DFT results

hexagonal SrPtSb (P-6m2) / r2SCAN+rVV10 / shear modulus G 29 GPa / E-modulus 76 GPa
AsP$_5$, neutral phosphorus-on-arsenic antisite defect in a sheet, 30-atom supercell, As-rich conditions / LAK (remark: doubtful: it includes the strain energy of another functional's geometry) / defect formation energy -0.3 eV
monoclinic Au$_2$SbS$_2$ (C2/m), hole transport / r2SCAN + spin-orbit coupling (remark: The undoped crystal's own electrons and holes change the coefficient by 10 μV/K or more up to 10¹⁸ per cm³ at 600 K and up to 10¹⁹ at 900 K, and the second set's often at heavier doping and lower temperature too. Those values, of which some even have their sign reversed, hang on the gap, and on giving electrons and holes the same relaxation time. r2SCAN usually makes a gap too narrow. HSE06 gives these bands a gap of 1.18 eV) / S at carrier concentration 1e+18 cm⁻³ and T = 300 K 519 μV K⁻¹ / S at carrier concentration 1e+19 cm⁻³ and T = 300 K 327 μV K⁻¹ / S at carrier concentration 1e+20 cm⁻³ and T = 300 K 176 μV K⁻¹ / S at carrier concentration 1e+21 cm⁻³ and T = 300 K 81 μV K⁻¹
orthorhombic ScNiRhAu (Pmmm) / r²SCAN / saturation magnetisation μ_0M_s 0.11 T / spin polarization of the density of states at the Fermi level -66 %
triclinic Ag$_2$Au$_7$Zn$_2$ (P-1) / r²SCAN / average partial charge on silver by Bader partitioning 0.15 e / average partial charge on gold by Bader partitioning -0.22 e / average partial charge on zinc by Bader partitioning 0.63 e
P63/mmc La(0001) on P42/mnm ZnF2(100) / r2SCAN+rVV10 / shortest interfacial contact distance 2.34 angstrom / interface dipole potential step ΔV -0.97 eV
triclinic MgV$_2$O$_2$(PO$_4$)$_2$ (P1) / r2SCAN+U shifted to the HSE06 gap / long-wavelength refractive index 1.92 / ion-clamped dielectric constant 3.69 / RI at 589 nm 1.99 / Δn (long-wavelength limit) 0.285 / optical anisotropy Δn (589 nm) 0.343 / direct-transition absorption onset at α = 1 × 10⁴ cm⁻¹ 2.64 eV
Pu2O2S (P-3m1), +1.6% uniaxial strain along [0001] / PBEsol / average Poisson strain -0.426 %
tetragonal Sr$_2$Pd$_4$AlSn$_3$ (P-4m2) / r²SCAN / reflectance dip wavelength 690 nm / reflectivity at the dip wavelength 66 %
rhombohedral InGa$_3$AsP$_3$ (R3m) / r2SCAN+SOC / E$_{form}$ -0.4 eV/atom
α-quartz germanium oxide (P3$_1$21), interstitial nitrogen diffusion, q = +3 / r²SCAN / migration barrier height along [0 0 1] 1.14 eV / upper limit on E$_{mig}$ for 3D diffusion 1.32 eV
Ta5Mo (P-3m1) / r²SCAN / cell volume per atom 18 Å3/atom
monoclinic InGa$_3$N$_4$ (Cm), hole transport / r2SCAN + spin-orbit coupling / maximum PF/τ at 300 K 11 ×10¹⁰ W/(m K² s) / maximum PF/τ at 600 K 34 ×10¹⁰ W/(m K² s) / maximum PF/τ at 900 K 57 ×10¹⁰ W/(m K² s)
trigonal Fr$_3$Hg$_2$F$_9$ (P-3m1) / HSE06 / calculated E$_g$ 0.5 eV
monoclinic Mg$_8$Sn$_2$Bi (C2/m) / r²SCAN / ρ × λ (worst axis) 25.1 ×10⁻¹⁶ Ω m²
tetragonal MgSc$_2$SnN$_4$ (I-42m) / HSE06 / K$_0$ 141 GPa